First-principles data

Within DFT-r2SCAN, Pr3Al4Si6 (space group P-3m1) is found to have a density of states at the Fermi level of 0.29 per eV per atom.
hexagonal AuCuSr (space group No. 187) was studied in DFT-r2SCAN, where its density of states at the Fermi level equals 0.34 per eV per atom.
Within DFT-r2SCAN, monoclinic ordered Mg0.5Zn0.5Zr (space group No. 8) is found to have a density of states at the Fermi level of 0.80 per eV per atom.
tetragonal NbSnY (space group No. 129) was studied in DFT-r2SCAN, where its density of states at the Fermi level equals 0.40 per eV per atom.
Within DFT-r2SCAN, tetragonal Fe8Mn4Y (space group No. 139) is found to have a density of states at the Fermi level of 0.76 per eV per atom.
Within r2SCAN+rVV10, tetragonal PTe4Y5 (space group No. 139) is found to have a density of states at the Fermi level of 0.40 per eV per atom.
Within r2SCAN+rVV10, BaSrPdAl (space group R3m) is found to have a density of states at the Fermi level of 0.67 per eV per atom.
Within DFT-r2SCAN, tetragonal Cu3Pd12Rh (space group No. 123) is found to have a density of states at the Fermi level of 1.04 per eV per atom.
rhombohedral Bi2CaHf (space group No. 160) was studied in r2SCAN+rVV10, where its density of states at the Fermi level equals 0.25 per eV per atom.
Within DFT-r2SCAN, hexagonal Lu5Pt3 (space group No. 193) is found to have a density of states at the Fermi level of 0.77 per eV per atom.
Within DFT-r2SCAN, monoclinic Cu3Pd4Zr2 (space group No. 12) is found to have a density of states at the Fermi level of 0.46 per eV per atom.
tetragonal CuGa2LaRh (space group No. 119) was studied in DFT-r2SCAN, where its density of states at the Fermi level equals 0.95 per eV per atom.
YMgCo (space group C2/m) was studied in DFT-r2SCAN, where its density of states at the Fermi level equals 0.59 per eV per atom.
tetragonal AgAu4Ta (space group No. 123) was studied in DFT-r2SCAN, where its density of states at the Fermi level equals 0.44 per eV per atom.
Within DFT-r2SCAN, tetragonal Cu2Si2Y (space group No. 129) is found to have a density of states at the Fermi level of 0.32 per eV per atom.
Within DFT-r2SCAN, Hf2FePd (space group P4/mmm) is found to have a density of states at the Fermi level of 0.55 per eV per atom.
Within DFT-r2SCAN, Y2Au3Ga2 (space group C2/m) is found to have a density of states at the Fermi level of 0.45 per eV per atom.
Y2IrSi2 (space group P4/mbm) was studied in DFT-r2SCAN, where its density of states at the Fermi level equals 0.49 per eV per atom.
Within DFT-r2SCAN, tetragonal BaMg2O7Ru2 (space group No. 139) is found to have a density of states at the Fermi level of 0.15 per eV per atom.
Within DFT-r2SCAN, monoclinic LaMg3Sn2 (space group No. 12) is found to have a density of states at the Fermi level of 0.46 per eV per atom.
Within DFT-r2SCAN, orthorhombic PtTiZr (space group No. 38) is found to have a density of states at the Fermi level of 0.91 per eV per atom.
monoclinic AlCu2SSe2 (space group No. 9) was studied in DFT-r2SCAN, where its density of states at the Fermi level equals 0.55 per eV per atom.
tetragonal As4GeY5 (space group No. 87) was studied in DFT-r2SCAN, where its density of states at the Fermi level equals 0.36 per eV per atom.
cubic O12Sr4TaTi3 (space group No. 229) was studied in r2SCAN+U, where its density of states at the Fermi level equals 0.15 per eV per atom.